In₂Ir₄LaGe₄ (I4̄2m); r2SCAN meta-GGA; Fermi-level density of states 0.26 per eV per atom
LaCuC (C2/m); r2SCAN meta-GGA; Fermi-level density of states 0.56 per eV per atom
EuCeB₈ (Cmmm); r2SCAN meta-GGA; Fermi-level density of states 0.31 per eV per atom
Cu3As (I-43d); r2SCAN meta-GGA; Fermi-level density of states 0.20 per eV per atom
Y3Mg3RhIrCu (P-6); r2SCAN meta-GGA; Fermi-level density of states 0.63 per eV per atom
Al₆Ga₃Ba₂ (P6̄2m); r2SCAN meta-GGA; Fermi-level density of states 0.30 per eV per atom
Nb₃Si (I4̄); r2SCAN meta-GGA; Fermi-level density of states 0.69 per eV per atom
ZrTi3Mo2 (P4/mmm); r2SCAN meta-GGA; Fermi-level density of states 1.55 per eV per atom